Computed values

CsKSe (F-43m) by r²SCAN -> calculated E_g^dir 2.606 eV
Cu2SnS2Se (110) (Cmc2_1), 17.3 Å thin film by HSE06 -> calculated E_g^dir 0.612 eV
BaSrAuSb (F-43m) by HSE06 -> calculated E_g^dir 1.364 eV, hole conductivity effective mass (directional harmonic mean) 0.237 mₑ, Voigt–Reuss–Hill shear modulus 20.09 GPa, isotropic Young's modulus in the Voigt–Reuss–Hill (VRH) scheme 50.60 GPa, elastic stiffness constant C11 74.22 GPa, elastic stiffness constant C12 15.50 GPa
ordered Sc2S0.5Se1.5Te (R3m) by HSE06+D3(BJ) -> calculated E_g^dir 1.981 eV
cobalt(III) bromide (C2/m), lattice fixed to that of IrBr3 by LDA -> calculated E_g^dir 0.512 eV
ScTl2InCl6 (R3), +3% uniaxial strain along [1-100] by LC-ωPBE -> calculated E_g^dir 8.544 eV
ordered AlAs0.4P0.6 (R3m), -0.75% equibiaxial strain in (0001) by DD-r2SCANH -> calculated E_g^dir 3.300 eV
HfPt2Se5Te (Cm) by DSH+SOC -> calculated E_g^dir 0.859 eV
ZnSnSCl2 (Cmcm) by HSE06 -> calculated E_g^dir 3.377 eV
CsK2ScP2O8 (P-3m1), uniaxial [11-20] strain of +2.4% by HSEsol -> calculated E_g^dir 6.208 eV, elastic strain energy 3.465 meV per atom, tension-positive uniaxial stress 3.225 GPa
Cd2Hg2ZnS5 (I-4m2), -1.5% biaxial strain in the (001) plane, other dimensions held by HSE06 -> calculated E_g^dir 1.535 eV, elastic strain energy 4.646 meV per atom, average in-plane normal stress (+ tensile, − compressive) -2.096 GPa
ordered In0.5Al1.5S0.5Te2.5 (Cm) by LDA -> calculated E_g^dir 0.780 eV
ScAlSi2O7 (C2), lattice fixed to that of LuAlSi2O7 by SG4 -> calculated E_g^dir 4.372 eV
aluminum monosulfide (P6_3/mmc), lattice fixed to that of GaS by HSE06+D3 -> calculated E_g^dir 3.202 eV
CdZnGeSe4 (I-4), -4.5% biaxial (001) strain at constant perpendicular cell length by r2SCAN0 -> calculated E_g^dir 2.865 eV
orthorhombic perovskite BTO, shear strain of +0.75% between the [001] and [010] directions by HISS -> calculated E_g^dir 4.894 eV; vs experiment: unstrained BaTiO3 (tetragonal, P4mm): smallest direct gap 3.13 eV (single crystal, 298 K, from k^2 extrapolation, optical absorption edge)
ordered HfS1.75Se0.25 (Cm), two-dimensional crystal, 1-layer-thick film by r2SCAN+rVV10 -> calculated E_g^dir 1.433 eV
hexalithium uranate (R-3m), uniaxial [1-100] strain of +3% by DD-RSH-CAM -> calculated E_g^dir 6.541 eV
Mg2Ge2P3As (C2) by GLLB-SC -> calculated E_g^dir 2.450 eV
Tl2PbZn2S4 (C2/m) by HSE06 -> calculated E_g^dir 2.192 eV
Sn2PtSe6 (P-31m), two-dimensional crystal, 4L by HSE06 -> calculated E_g^dir 1.815 eV
disodium tellurate (I-42m) by r2SCAN0+SOC -> calculated E_g^dir 6.033 eV
ordered Zn2S0.5Se0.5Po (I-42m), uniaxial [110] strain of +1% by GGA-PBEsol (remark: doubtful: the gap is so narrow that the bands may be crossed or inverted) -> calculated E_g^dir 0.034 eV
SrLaAgSe3 (P2_1/m) by r2SCAN+SOC -> calculated E_g^dir 1.550 eV
ordered Hg0.5Cd0.5Te (Pmc2_1) by LDA (remark: doubtful: the gap is so narrow that the bands may be crossed or inverted) -> calculated E_g^dir 0.033 eV
In3As2Sb (Imm2) by HISS -> calculated E_g^dir 0.469 eV
ordered Ba0.25Ca0.75O (P4/mmm) by r²SCAN -> calculated E_g^dir 2.358 eV
WMo2S5Te (P3m1) by HISS+SOC -> calculated E_g^dir 0.777 eV
LaZnPS (R-3m) by HSE06 -> calculated E_g^dir 0.917 eV
K2NiF4-type barium orthostannate, uniaxial [100] strain of +4.5% by GW (G₀W₀@HSE06) -> calculated E_g^dir 5.184 eV
ordered GaP0.6Sb0.4 (I-4m2), lattice fixed to that of Al5P3Sb2 by GGA-PBEsol -> calculated E_g^dir 0.208 eV
RbCdSbCl6 (P312), -1.2% biaxial strain in the (0001) plane by HSE06 -> calculated E_g^dir 4.409 eV, elastic strain energy 1.037 meV per atom, average in-plane normal stress (+ tensile, − compressive) -0.369 GPa